formula; space group; method; remark; Pugh's ductility index (B/G); longitudinal sound velocity [km s⁻¹]; shear sound velocity [km s⁻¹]; mean acoustic wave velocity [km s⁻¹]; characteristic Debye temperature Θ [K]; minimum lattice contribution to the thermal conductivity [W/m·K]
tetragonal AuAs3Te4; I4/mmm; r²SCAN+rVV10; metallic, and in good metals electrons carry most of the heat; 2.69; 3.77; 1.88; 2.11; 216; 0.49
monoclinic HgAsF7; P21/c; r²SCAN+rVV10; -; 3.25; 2.13; 1.00; 1.12; 139; 0.40
monoclinic La3Pd4In2 intermetallic; C2/m; r2SCAN; metallic, and in good metals electrons carry most of the heat; 3.41; 3.61; 1.66; 1.87; 193; 0.46
trigonal YMgPt2Al2 intermetallic; P-3m1; r2SCAN; metallic, and in good metals electrons carry most of the heat; 2.57; 4.45; 2.25; 2.53; 286; 0.72
monoclinic Pt2Cu3Au2 intermetallic; C2/m; r2SCAN; metallic, and in good metals electrons carry most of the heat; 4.15; 3.89; 1.66; 1.88; 229; 0.68
hexagonal scandium rhodium indium germanide (Sc3RhIn3Ge2); P-62m; r2SCAN; metallic, and in good metals electrons carry most of the heat; 1.74; 5.05; 2.88; 3.20; 352; 0.82
triclinic C16H16Cl2N4O6; P-1; r²SCAN+rVV10; -; 2.59; 3.92; 1.98; 2.22; 303; 0.92
ScAl2Sn; I4/mmm; r2SCAN; metallic, and in good metals electrons carry most of the heat; 1.35; 5.98; 3.65; 4.03; 447; 1.0
tetragonal Ta2FePdSn2 intermetallic; I-42d; r2SCAN; -; 2.21; 4.92; 2.61; 2.92; 327; 0.80
Nd(IO3)3; P21/c; r2SCAN; -; 1.50; 3.56; 2.12; 2.34; 280; 0.70
Sr2LaRh; P4/nmm; r2SCAN; metallic, and in good metals electrons carry most of the heat; 2.03; 2.93; 1.60; 1.78; 155; 0.29
monoclinic Ba3Pd3Zn intermetallic; C2/m; r2SCAN; metallic, and in good metals electrons carry most of the heat; 2.31; 2.86; 1.50; 1.68; 164; 0.35